Calculations on Cs<sub>2</sub>Sb<sub>3</sub>O(PO<sub>4</sub>)<sub>3</sub> (P-1, no. 2) with DFT (r2SCAN) yield a heat capacity at 50 K and constant volume of 116 J/(mol K), a heat capacity at 100 K and constant volume of 200 J/(mol K), a heat capacity at 200 K and constant volume of 304 J/(mol K), a heat capacity at 298 K and constant volume of 372 J/(mol K), a heat capacity at 600 K and constant volume of 466 J/(mol K) and a heat capacity at 1000 K and constant volume of 500 J/(mol K).
With r2SCAN+U, we obtain for zinc cobalt oxide (Zn<sub>2</sub>Co<sub>3</sub>O<sub>8</sub>) (P-1, no. 2) a heat capacity at 50 K and constant volume of 23 J/(mol K), a heat capacity at 100 K and constant volume of 74 J/(mol K), a heat capacity at 200 K and constant volume of 170 J/(mol K), a heat capacity at 298 K and constant volume of 230 J/(mol K), a heat capacity at 600 K and constant volume of 295 J/(mol K) and a heat capacity at 1000 K and constant volume of 313 J/(mol K).